Computed values

Crystal; Symmetry; Theory; Compression modulus [GPa]
monoclinic Cd1 Co6 In2 Sc3; #12; PET-OMat-S (machine-learned potential); 125
orthorhombic Al1 Nd2 Ni2; #71; r²SCAN; 85
tetragonal Au2 O4 Zn1; #141; r2SCAN+U+rVV10; 94
Ga4PAs2Sb; Pmm2; GFN1-xTB (tight binding); 59
tetragonal As4 Be2 Si1 Sn1; #82; PET-OMat-S (machine-learned potential); 67
cubic Bi1 Zr1; #198; r²SCAN; 97
orthorhombic In1 Mg1 Sb1 Te1; #24; r2SCAN+rVV10; 40
C15 TiCo2; Fd-3m; r²SCAN; 228